Calculated properties

[r2SCAN+rVV10] InSBr (P3m1): mean electron effective mass = 0.45 electron masses
[rVV10] C4H8N2O4 (C2/m, monoclinic), [100]–[010] shear strain: +2.4% (remark: doubtful): mean electron effective mass = 1.82 electron masses
[r2SCAN meta-GGA] ZrBaN2 (P4/nmm, tetragonal): mean electron effective mass = 0.34 electron masses
[r2SCAN meta-GGA] Sr2CaWN4 (Pmn21): mean electron effective mass = 1.40 electron masses
[r2SCAN+rVV10] C4H6N4O4 (P-1, triclinic): mean electron effective mass = 2.50 electron masses
[r2SCAN+rVV10] SrCsAsS4 (P21/m, monoclinic): mean electron effective mass = 0.85 electron masses
[r2SCAN meta-GGA] Ba3B6O13H2 (Pc, monoclinic): mean electron effective mass = 0.96 electron masses
[DFT (PBEsol)] PbZrBa2O6 (P4/mmm, tetragonal): mean electron effective mass = 0.20 electron masses